Calculated properties

| Formula | Space group | System | Theory | Remark | Result |
|---|---|---|---|---|---|
| Cd2HgS2Se | Imm2 | (010) surface, 4.2 Å film | DFT (PBEsol) | - | surface energy 0.27 J/m2 |
| CsCl5 | C2/m | - | r2SCAN+rVV10 shifted to the HSE06 gap | - | refractive index at 589 nm (along b) 1.59; refractive index at 589 nm (at 16° from c) 2.14; refractive index at 589 nm (at 52° from a) 2.55 |
| RhMo2Ta3 | P4/mmm | - | r2SCAN meta-GGA | metallic, and in good metals electrons carry most of the heat | electronic thermal conductivity by Wiedemann Franz at 300 K 28 W/(m K); bulk over shear modulus 3.21; longitudinal sound speed 4.95 km/s; transverse sound speed 2.32 km/s; mean sound speed 2.61 km/s; Debye temperature 306 K; minimum lattice thermal conductivity 0.83 W/(m K) |
| Mg6IrPd2 | P-3m1 | (10-10) surface, 7.9 Å film | HSE06 hybrid DFT | doubtful: it includes the strain energy of another functional's geometry | surface energy 1.11 J/m2 |